Calculated properties

Compound & Symmetry & Functional & Remark & Result \\
\hline
amorphous Ge32S68 & - & r²SCAN+D3 & a learned potential made the glass & ΔEf -0.266 eV atom⁻¹ \\
C18H10N2S2 & Pmn2_1 & r²SCAN + SOC & - & Eg (r2SCAN+SOC) 2.36 eV \\